Calculated properties

yttrium iron boride Y2FeB6 in Pbam
functional: r2SCAN meta-GGA
volume of the conventional unit cell: 370.8 Å³
number of atoms in the cell: 36
volume per atom: 10.30 Å³

LiIO3 in P6_3
functional: B3LYP
cell volume V: 141.7 Å³
number of formula units Z: 2

strontium cobalt iridium oxide Sr4CoIr3O12 in P-1
functional: r2SCAN meta-GGA
volume of the conventional unit cell (20 atoms): 243.4 Å³
volume per atom: 12.17 Å³

potassium magnesium phosphide KMgP in P4/nmm
functional: r2SCAN+rVV10
unit cell volume (Z = 2): 147.5 Å³

LiCmMo2O8 in I-4
functional: r2SCAN meta-GGA
unit cell volume: 306.7 Å³
number of atoms in the cell: 24
volume per atom: 12.78 Å³

strontium magnesium antimonide SrMgSb in I4/mmm
functional: DFT (PBEsol)
unit cell volume: 346.1 Å³
number of formula units Z: 4

Pt3Al intermetallic in Fm-3m
functional: HSE06 hybrid DFT
unit cell volume: 240.1 Å³
number of formula units Z: 4

tungsten molybdenum nitride WMo3N4 in P-6m2
functional: MACE-MPA-0 (machine-learned potential)
volume of the unit cell: 79.51 Å³
number of formula units Z: 1

Ge5S2SeTe2 in I4mm
functional: MACE-MPA-0 (machine-learned potential)
unit-cell volume: 483.8 Å³
number of atoms in the cell: 20
volume per atom: 24.19 Å³

Ta4Mo intermetallic in R-3m
functional: HSE06 hybrid DFT
conventional cell volume (hexagonal axes): 261.9 Å³
number of formula units Z: 3

titanium vanadium indium carbide TiVInC in P-6m2
functional: DFT (PBEsol)
cell volume: 110.4 Å³
number of formula units Z: 2

K2Cd2F2Br3Cl in Pm
functional: HSE06 hybrid DFT
cell volume V: 292.5 Å³
number of formula units Z: 1

SrNiTeO6 in R3
functional: r2SCAN+U
cell volume V (hexagonal axes, 27 atoms): 380.2 Å³
volume per atom: 14.08 Å³

Ag2CuAsS4 in C2
functional: DFT (PBEsol)
unit cell volume (Z = 2): 326.9 Å³

AuBS2 in P21
functional: DFT (PBEsol)
conventional cell volume (8 atoms): 139.3 Å³

silver aluminum gallium sulfide Ag3AlGa2S6 in P31c
functional: HSE06 hybrid DFT
unit cell volume (24 atoms): 449.4 Å³
volume per atom: 18.72 Å³

Cd2HgS2Se in Cmc2_1
functional: DFT-LDA
volume of the unit cell (Z = 4): 595.0 Å³
volume per atom: 24.79 Å³

Rh3In in P63/mmc
functional: mBEEF
unit cell volume (Z = 2): 119.4 Å³

half-Heusler TiPtGe
functional: DFT (PBEsol)
unit-cell volume (12 atoms): 207.5 Å³

Fe3Ir intermetallic in P4/mmm
functional: TM
unit cell volume: 49.57 Å³
number of atoms in the cell: 4

strontium tin sulfide SrSnS2 in P4/mmm
functional: SCAN
unit cell volume: 104.1 Å³
number of formula units Z: 1

LiNbCo2 in I4/mmm
functional: r2SCAN meta-GGA
volume of the conventional unit cell (8 atoms): 101.6 Å³

MoNi7 intermetallic in P-6m2
functional: MS-B86bl
volume of the conventional unit cell (8 atoms): 87.98 Å³

LiCuCdGeS4 in Pc
functional: r2SCAN meta-GGA
unit cell volume: 328.0 Å³
number of atoms in the cell: 16

Mn2GeS4 in I-42m
functional: r2SCAN meta-GGA
remark: doubtful: it relaxed to a cell whose proportions differ from the given one's by over 8%
unit cell volume: 320.2 Å³
number of atoms in the cell: 14
volume per atom: 22.87 Å³

Ti2ReFe intermetallic in Fm-3m
functional: DFT (PBE)
unit cell volume: 226.9 Å³
number of atoms in the cell: 16

Ni6AlGe in P4/mmm
functional: SevenNet-l3i5 (machine-learned potential)
cell volume (Z = 1): 90.41 Å³
volume per atom: 11.30 Å³

SbB7O12 in P-1
functional: r2SCAN meta-GGA
volume of the conventional unit cell (40 atoms): 508.0 Å³

magnesium yttrium carbide Mg2Y6C in C2/m
functional: DFT (PBEsol)
unit-cell volume (18 atoms): 477.8 Å³

iron nickel boride FeNiB2 in Pmc2_1
functional: DFT (PBEsol)
cell volume (Z = 2): 61.41 Å³
volume per atom: 7.677 Å³

KScZn2F8 in Cm
functional: WC
conventional cell volume: 322.2 Å³
number of atoms in the cell: 24

titanium oxide TiO in P-6m2
functional: PW91
conventional cell volume (Z = 1): 19.59 Å³